{"compound": "Nb2RuCo3", "space_group": "R-3m", "method": "PBEsol", "formation energy per atom [eV/atom]": -0.16}
{"compound": "Ca2RhPdN", "space_group": "P4/mmm", "method": "r2SCAN", "plasma frequency [eV]": 4.34, "rms Fermi velocity ⟨v_F²⟩^(1/2) [×10⁵ m/s]": 5.68, "figure of merit ρ0λ [×10⁻¹⁶ Ω m²]": 15.6, "minimum plasma energy ħω_p [eV]": 2.74, "highest plasma frequency ωp in any direction [eV]": 6.44, "ρ0λ along the best axis [×10⁻¹⁶ Ω m²]": 7.60}
{"compound": "ordered Mg0.75Cd0.25Se", "space_group": "Pm-3m, #221", "method": "r²SCAN+rVV10", "shear elastic modulus [GPa]": 44, "elastic modulus [GPa]": 108}
{"compound": "Y2B", "space_group": "R-3m", "method": "PBEsol", "electronic density of states near the Fermi level (within about 0.2 eV) [states/eV per atom]": 1.765, "mean magnitude of the group velocity on the Fermi surface [10⁵ m/s]": 1.791}
{"compound": "Zr2RuPd", "space_group": "P4/mmm, #123", "method": "r2SCAN", "ρλ product along the least favorable axis [×10⁻¹⁶ Ω m²]": 10.2}
{"compound": "BaSO3", "space_group": "Pm, #6", "method": "r2SCAN", "longitudinal piezoelectric e constant maximised over direction [C m⁻²]": 0.29, "max. coupling kt² [%]": 1.6}
{"compound": "Sr2Sn3O8", "space_group": "P6_3mc, #186", "system": "300 K", "method": "r2SCAN", "50% thermal conductivity accumulation frequency at 100 nm grain size [cm^-1]": 60, "90% thermal conductivity accumulation frequency at 100 nm grain size [cm^-1]": 208}
{"compound": "K2SbF5", "space_group": "Cmcm, #63", "method": "r²SCAN shifted to the HSE06 gap", "refractive index along the a axis at 589 nm": 1.59, "refractive index for 589 nm light polarised parallel to the b-axis": 1.52, "c-axis refractive index at 589 nm": 1.59}
{"compound": "CdMn2SnO6", "space_group": "R3", "method": "evGW@r²SCAN", "calculated band gap [eV]": 2.68}
{"compound": "perovskite LaYO3", "method": "r2SCAN", "lowest Γ-point phonon frequency excluding acoustic modes (imaginary reported as negative) [cm^-1]": 64.33, "⟨ε∞⟩": 4.247, "zero-frequency electronic refractive index (directional average)": 2.061}
{"compound": "Hf4AlAs", "space_group": "I422", "method": "PBEsol with spin–orbit coupling", "ħω_ph at 50% of cumulative ρ(77 K) [meV]": 12}
{"compound": "Ru3Ir5", "space_group": "I-4m2", "method": "r2SCAN", "ε2 at 0.5 eV excluding the intraband (Drude) term": 81, "ε2 at 0.75 eV excluding the intraband (Drude) term": 53, "ε2 at 1 eV excluding the intraband (Drude) term": 52, "ε2 at 1.25 eV excluding the intraband (Drude) term": 47, "ε2 at 1.5 eV excluding the intraband (Drude) term": 44, "ε2 at 2 eV excluding the intraband (Drude) term": 40}
{"compound": "AuGaS2", "space_group": "Cc", "system": "Fe on Ga's site", "method": "r²SCAN with HSE06 band edges", "emission FWHM at 300 K for electron capture in charge state 0 [eV]": 0.22}
{"compound": "NaLiMoCl6", "space_group": "P-31c", "method": "r²SCAN+U", "distance between the nearest molybdenum and chlorine atoms [Å]": 2.40, "distance between the nearest lithium and chlorine atoms [Å]": 2.55, "distance between the nearest sodium and chlorine atoms [Å]": 2.81}
{"compound": "MnPt3Ga", "space_group": "C2/c, #15", "method": "r2SCAN", "formation energy per atom [eV/atom]": -0.60}
{"compound": "ScZrMoO6 (100)", "space_group": "P4_2nm, #102", "system": "terminated by O over 2 O", "method": "r²SCAN+U", "magnetization integrated within the sphere around each topmost Mo atom [μB]": 0.44}
{"compound": "RbLi2P", "space_group": "R-3m, #166", "method": "PBEsol+D3(BJ)", "effective mass of electrons [m₀]": 0.23}
{"compound": "HfScAg8", "space_group": "P4/m, #83", "method": "PBEsol", "lowest Γ-point phonon frequency excluding acoustic modes (imaginary reported as negative) [cm^-1]": 86.37}
{"compound": "Ba2C", "space_group": "P4/mmm, #123", "method": "r2SCAN", "CIELAB lightness L*": 66, "CIELAB a*": 7, "CIELAB yellow-blue coordinate b*": 8, "C*": 11}
{"compound": "Cu3AsO4", "space_group": "I-42m", "system": "electrons", "method": "HSE06 with spin–orbit coupling", "peak relaxation-time-normalized power factor at 300 K [×10¹⁰ W/(m K² s)]": 2.3, "peak relaxation-time-normalized power factor at 600 K [×10¹⁰ W/(m K² s)]": 6.2, "peak relaxation-time-normalized power factor at 900 K [×10¹⁰ W/(m K² s)]": 11}
{"compound": "SrAlB2O6", "space_group": "R-3, #148", "system": "at 6 GPa", "method": "r2SCAN", "volume change [%]": -5.371}
{"compound": "BaMoS4", "space_group": "I41/a", "system": "+2.4% biaxial strain in the (001) plane", "method": "PBEsol", "calculated minimum direct band gap [eV]": 1.061}
{"compound": "MgHfN2", "space_group": "I41/amd", "method": "Boltzmann equation in r²SCAN+rVV10", "r2SCAN BTE coherent share of κ_lat at 300 K [%]": 1.76, "mean phonon Γ/ω at 300 K (r2SCAN BTE) [%]": 1.50, "average lattice thermal conductivity at 300 K from the Boltzmann transport equation with r2SCAN [W/m-K]": 17.08}
{"compound": "CuAsTe", "space_group": "C2/m", "method": "r2SCAN", "density of states at the Fermi energy including spin-orbit interaction [per eV per atom]": 0.35}